formula, space group, method, result
Rb3Na6Sb2AsO12, I222, r2SCAN, unit cell volume (48 atoms) 792.7 Å³
Be1 Br1 Cl2 Cs1, Cc, PBEsol, unit cell volume (Z = 4) 623.4 Å³; volume per atom 31.17 Å³
pyrite-type ZnS2, -, HSE06, unit cell volume (12 atoms) 212.0 Å³
MgHgTeSe, Cm, r2SCAN, unit cell volume (16 atoms) 495.0 Å³